| Compound | Symmetry | System | Theory | Remark | Result | experiment |
|---|---|---|---|---|---|---|
| MoPt6Al intermetallic | P4/mmm | - | DFT (r2SCAN) | - | 4d orbital population per Mo atom (occupied states) 5.0; occupied Mo 4d band center relative to the Fermi level -3.61 eV; 5d orbital population per Pt atom (occupied states) 8.9; occupied Pt 5d band center relative to the Fermi level -4.00 eV; 3p orbital population per Al atom (occupied states) 2.1; occupied Al 3p band center relative to the Fermi level -5.20 eV | - |
| Zn2SiO4 | I-42d | N on O's site | r²SCAN with HSE06 band edges | - | acceptor level (0/−) above E_v 3.06 eV; acceptor level (0/−) below E_c 1.68 eV | - |
| SrPt2InSi (strontium platinum indium silicide) | P4/nmm | - | DFT (r2SCAN) | - | plasma frequency ω_p 4.85 eV; v_F,rms 5.97 ×10⁵ m/s; resistivity–mean free path product (ρλ) 13.3 ×10⁻¹⁶ Ω m²; plasma frequency along the direction where it is lowest 4.25 eV; maximum plasma energy ħω_p 5.12 eV; best-axis ρλ 12.0 ×10⁻¹⁶ Ω m² | - |
| Sm2Pt3Ga5 intermetallic | Ibam | - | isotropic Eliashberg theory in r²SCAN | - | isotropic Eliashberg T_c (r2SCAN) 1.6 K | - |
| bismuth(III) telluride (Bi2Te3) | C2/m | - | evGW0 from r²SCAN | - | smallest direct gap from eigenvalue self-consistent GW0 0.72 eV | Bi2Te3 (R-3m): smallest direct gap = 0.18 eV |
| K2ScPuO4 | P2/m | - | r²SCAN shifted to the HSE06 gap | - | index of refraction at 589 nm for light polarized perpendicular to the ab-plane 1.95; RI at 589 nm (along a) 2.17; n (E ∥ b, λ = 589 nm) 2.28 | - |
| Sm3GaO6 | Cmc21 | - | hybrid DFT (HSE06) | - | calculated density 7.20 g/cm³; ΔE vs. competing phases -13 meV/atom | - |
| P-43m Cu3VSe4(110) on P-4m2 InGaP2(112) [zincblende (110)] | - | - | r²SCAN+rVV10 | - | minimum interfacial distance 2.19 Å | - |
| CaLaLiO6W | P21 | - | hybrid DFT (HSE06) | - | calculated E_g 4.89 eV | - |
| Ca4YO(BO3)3 | Cm | - | DFT (r2SCAN) | signs depend on the cell's orientation | linear electro-optic coefficient r62 -1.43 pm/V; linear electro-optic coefficient r33 1.12 pm/V; linear electro-optic coefficient r21 -1.05 pm/V; linear electro-optic coefficient r31 1.02 pm/V; linear electro-optic coefficient r42 -0.97 pm/V; linear electro-optic coefficient r11 0.93 pm/V | - |
| Ba4Hf3O10 (barium hafnium oxide) | I4/mmm | -3% axial strain in the [001] direction | DFT (PBEsol) | - | tension-positive uniaxial stress -7.965 GPa | - |
| orthorhombic CaO3V | - | - | r²SCAN+U | - | B/G ratio 1.85; longitudinal sound velocity 8.63 km s⁻¹; transverse elastic wave velocity v_t 4.83 km s⁻¹; average elastic wave velocity v_m 5.38 km s⁻¹; θ_D 725 K; theoretical minimum κ_L 2.1 W m-1 K-1 | Debye temperature = 368 K |
| Ge3Se2Te | P3m1 | - | HSE06 with spin–orbit coupling | - | σ_aa/τ at zero doping and T = 300 K 8.9e-05 ×10¹⁸ per Ω m s; σ_aa/τ at zero doping and T = 600 K 0.047 ×10¹⁸ per Ω m s; σ_aa/τ at zero doping and T = 900 K 0.50 ×10¹⁸ per Ω m s; σ_cc/τ at zero doping and T = 300 K 9.9e-05 ×10¹⁸ per Ω m s; σ_cc/τ at zero doping and T = 600 K 0.051 ×10¹⁸ per Ω m s; σ_cc/τ at zero doping and T = 900 K 0.52 ×10¹⁸ per Ω m s | - |
| Gd2ReO5 (gadolinium rhenium oxide) | P4/n | - | DFT (r2SCAN) | - | 5d orbital population per Gd atom (occupied states) 1.1; normalized first moment of the occupied Gd 5d projected density of states about the VBM -3.90 eV; 4f orbital population per Gd atom (occupied states) 7.1; normalized first moment of the occupied Gd 4f projected density of states about the VBM -3.55 eV; 5d orbital population per Re atom (occupied states) 4.6; normalized first moment of the occupied Re 5d projected density of states about the VBM -4.59 eV | - |
| TiMnPt6 intermetallic | P4/mmm | - | DFT (r2SCAN) | - | electric field gradient V_zz at Ti -0.31 ×10²¹ V/m²; asymmetry parameter of the electric field gradient at Ti 0.00; magnitude of the Ti quadrupole coupling constant 1.88 MHz; highest nuclear quadrupole resonance frequency of titanium 0.402 MHz; electric field gradient V_zz at Mn 0.71 ×10²¹ V/m²; asymmetry parameter of the electric field gradient at Mn 0.00 | - |
| Y2HfO5 (yttrium hafnium oxide) | Cmcm | - | PET-OMat-S (machine-learned potential) | - | V/N 15.7 A^3/atom | - |
| Ag3Al7 | P-1 | - | DFT (r2SCAN) | - | 4d orbital population per Ag atom (occupied states) 9.7; occupied Ag 4d band center relative to the Fermi level -5.87 eV; 3p orbital population per Al atom (occupied states) 2.2; occupied Al 3p band center relative to the Fermi level -4.41 eV | - |
| Ba2BiCa2SbSe | I4mm | - | r²SCAN shifted to the HSE06 gap with spin–orbit coupling | - | n_o(589 nm) 3.37; n_c(589 nm) 3.80 | - |
| FGaO | Fddd | - | r²SCAN with spin–orbit coupling | - | spin splitting of the valence band 0.00 meV; VB spin-splitting coefficient α 0.00 eV Å; CB spin splitting 0.00 meV; spin-splitting coefficient α for conduction electrons 0.00 eV Å | - |
| Ag3Sn(021) [Pmmn] contact on P(010) [Cmce] | - | - | r²SCAN+rVV10 with HSE06 band edges | this method failed a lab check: a barrier's change between two metals on one substrate | φ_Bn 0.24 eV; φ_Bp 0.15 eV | - |
| HfMo2O8 | Pmn21 | - | r²SCAN+rVV10 | - | E_f -2.54 eV atom⁻¹ | - |
| CsScTe2 (cesium scandium telluride) | Ama2 | - | hybrid DFT (HSE06) | - | calculated minimum direct band gap 2.403 eV | - |
| Ba2BiSbTe5 | Cmc21 | - | r²SCAN+rVV10 | - | d_NN(Sb–Te) 2.89 Å; d_NN(Bi–Te) 3.06 Å; d_NN(Ba–Te) 3.42 Å | - |
| Rb2BaPa2O7 | I4/mmm | - | DFT (r2SCAN) | - | electric field gradient V_zz at Rb -1.41 ×10²¹ V/m²; asymmetry parameter of the electric field gradient at Rb 0.00; magnitude of the Rb quadrupole coupling constant 4.56 MHz; highest nuclear quadrupole resonance frequency of rubidium 2.28 MHz; electric field gradient V_zz at Ba -0.95 ×10²¹ V/m²; asymmetry parameter of the electric field gradient at Ba 0.00 | - |